Computed values

Task: estimate the AM05 result for tetragonal KMg4Bi3 (space group P4/mmm, #123).
Answer: unit cell volume 257.8 Å³ and number of atoms in the cell 8

Q: What does PET-MAD-S 1.6 (machine-learned potential) give for Pt2CuAl (space group Cmmm)?
A: The cell volume V (8 atoms) is 110.7 Å³.

Q: What does HSE06+D3 give for SrO2 (space group I4/mmm)?
A: The cell volume (6 atoms) is 80.76 Å³ and the volume per atom is 13.46 Å³.

Task: estimate the DFT-PBE result for orthorhombic TiAlB4 (space group Pmmm, #47).
Answer: unit-cell volume (Z = 1) 50.85 Å³ and volume per atom 8.475 Å³

Task: estimate the DFT (LDA) result for rhombohedral scandium orthoaluminate (space group R3c, #161).
Answer: volume of the unit cell (hexagonal axes) 285.0 Å³, number of formula units Z 6 and volume per atom 9.499 Å³

Q: What does DFT (r2SCAN) give for tetragonal Ti2TaFe (space group P4/mmm, #123)?
A: The volume of the conventional unit cell is 60.65 Å³ and the number of atoms in the cell is 4.

Q: What does RPBE give for wurtzite cadmium(II) selenide?
A: The conventional cell volume (4 atoms) is 124.2 Å³.

Task: estimate the HISS result for tetragonal In2Ga2Sb3As (space group P4mm, #99).
Answer: volume of the conventional unit cell 201.6 Å³, number of formula units Z 1 and volume per atom 25.20 Å³